Computed values

According to r2SCAN with hybrid band edges, GaN covered by a-Sm0.7Mg0.3O1.35 (remark: a learned potential made the glass; 4f levels left out) has a hole barrier height of 1.089 eV.
According to r2SCAN with HSE06 band edges, LaSb on amorphous SiO2 (remark: a learned potential made the glass; doubtful) has a Schottky barrier height for holes of 6.116 eV.
At the r2SCAN with hybrid band edges level, amorphous Ta0.8Zr0.2O2.4 on 4H-SiC (remark: a learned potential made the glass) shows a hole barrier height of 2.036 eV.
At the r2SCAN with HSE06 band edges level, an AlV/a-ZrO2 gate stack (remark: a learned potential made the glass; doubtful) shows a Schottky barrier height for holes of 4.08 eV.
At the r2SCAN with HSE06 band edges level, Pt3Nb on amorphous Al2O3 (remark: a learned potential made the glass; doubtful) shows a Schottky barrier height for holes of 3.47 eV.
At the r2SCAN with HSE06 band edges level, CoLu on amorphous Al2O3 (remark: a learned potential made the glass; doubtful) shows a Schottky barrier height for holes of 5.02 eV.
According to r2SCAN+rVV10 with HSE06 band edges, eulytite-type Bi4Ge3O12 (100) covered by body-centered tetragonal In (001) (remark: this method failed a lab check: a barrier's change between two metals on one substrate) has a Schottky barrier height for holes of 3.07 eV.
According to r2SCAN with hybrid band edges, GaN covered by a-Ti0.8Y0.2O1.9 (remark: a learned potential made the glass) has a hole barrier height of 0.901 eV.
According to r2SCAN with hybrid band edges, 4H-SiC covered by a-Y0.9Si0.1O1.55 (remark: a learned potential made the glass) has a hole barrier height of 2.22 eV.
At the r2SCAN with HSE06 band edges level, a Ru3Ta/a-ZrO2 gate stack (remark: a learned potential made the glass; doubtful) shows a Schottky barrier height for holes of 3.61 eV.
According to r2SCAN with HSE06 band edges, a crystalline IrV/a-ZrO2 gate stack, interfacial oxygen 7 nm⁻² (remark: a learned potential made the glass; doubtful) has a Schottky barrier height for holes of 3.086 eV.
At the r2SCAN with HSE06 band edges level, a crystalline Mo3HfN4/a-Al2O3 gate stack, interfacial oxygen 4.5 nm⁻² (remark: a learned potential made the glass; doubtful) shows a Schottky barrier height for holes of 3.036 eV.
At the r2SCAN with hybrid band edges level, amorphous Y0.6Ti0.4O1.7 on GaN (remark: a learned potential made the glass) shows a hole barrier height of 1.096 eV.
At the r2SCAN with HSE06 band edges level, a crystalline Ni3Rh/a-ZrO2 gate stack, interfacial oxygen 4.5 nm⁻² (remark: a learned potential made the glass; doubtful) shows a Schottky barrier height for holes of 2.515 eV.
According to r2SCAN with HSE06 band edges, a crystalline HfTiC2/a-HfO2 gate stack, interfacial oxygen 7 nm⁻² (remark: a learned potential made the glass; doubtful) has a Schottky barrier height for holes of 4.141 eV.
At the r2SCAN with HSE06 band edges level, a crystalline HfN/a-Al2O3 gate stack (remark: a learned potential made the glass; doubtful) shows a Schottky barrier height for holes of 2.835 eV.